First-principles data

Crystal; Space group; Method; Result
GdLiRb2Br6; Fm-3m, no. 225; r2SCAN+rVV10; max. NQR freq. (Br) 28.8 MHz
CeAgCs2Cl6; Fm-3m, no. 225; r2SCAN+U; max. NQR freq. (Cl) 4.42 MHz